Computed values

formula	space group	system	method	remark	result
MgCrO3	P-1	-	r2SCAN+U	-	Curie temperature 46 K; magnetic ordering temperature in the mean-field approximation 110 K; θCW 110 K; spin-wave bandwidth 61 meV; spin-wave stiffness coefficient 29 meV Å²; exchange stiffness constant Aex 0.47 pJ/m
Ca2Si	Fm-3m	+4.5% uniaxial strain along [001], other dimensions held	DFT (PBEsol)	-	strain energy 15.36 meV atom⁻¹; axial stress under uniaxial loading (tensile positive) 3.617 GPa
MgZnO2	No. 156	-	DFT (r2SCAN)	signs depend on the cell's orientation	r33 Pockels coefficient -4.16 pm/V; r51 Pockels coefficient 1.38 pm/V; r13 Pockels coefficient 1.18 pm/V; r22 Pockels coefficient -0.34 pm/V
Ba2Pt6BP	No. 166	-	DFT (r2SCAN)	-	L* (CIELAB colour) 77; a* (CIELAB colour) 1; b* (CIELAB color) 5; C* (CIELAB color) 5